Computed values

gadolinium indium oxide Gd₅In₃O in I4/mcm, tetragonal, (102) surface plane, terminated by Gd over In
functional: DFT-r2SCAN
surface relaxation Δz of the outer Gd atoms (relative to the slab center, outward positive): -0.28 Å

Y-Ag-Al compound Y₆Ag₂Al in Immm, orthorhombic
functional: DFT-r2SCAN
plasma frequency ωp: 1.63 eV
RMS Fermi velocity: 1.83 ×10⁵ m/s
ρ0 × λ: 37.2 ×10⁻¹⁶ Ω m²
ħω_p,min: 1.52 eV
max. plasma freq.: 1.80 eV
ρλ product along the best axis: 32.2 ×10⁻¹⁶ Ω m²

dicobalt diphosphate in P1̄, triclinic
functional: r²SCAN+U
energy above hull (E_hull): 8 meV per atom
mass per unit volume: 4.07 g/cm³

ordered Sn₀.₅Ge₀.₅Te in Cm, monoclinic
functional: r²SCANh
theoretical E_gap: 0.83 eV

ordered Cd₀.₂₅Zn₀.₇₅Se in Pmn2₁, orthorhombic, temperature: 600, bands: hse06, carriers: holes, doping: 19
functional: strained cells' levels (r²SCAN, without spin-orbit coupling)
deformation potential E_def of the valence band: 1.9 eV

Rh-Pd-Sn compound Rh₂PdSn in P4/mmm, tetragonal
functional: DFT-r2SCAN
Re εr at 633 nm wavelength: -7.0
imaginary permittivity ε″ at 633 nm: 28

rhodium platinum boride RhPt₇B₃ in Cm, monoclinic
functional: DFT-r2SCAN
ρλ along the worst axis: 13.0 ×10⁻¹⁶ Ω m²

ordered Ga₀.₅Al₀.₅N in Pmc2₁, orthorhombic, point defect Si_{Ga}, in the growth that favours it most
functional: r²SCAN with HSE06 band edges
formation energy (charge +1, Fermi level at VBM): -2.51 eV
formation energy (charge 0, Fermi level at VBM): 1.82 eV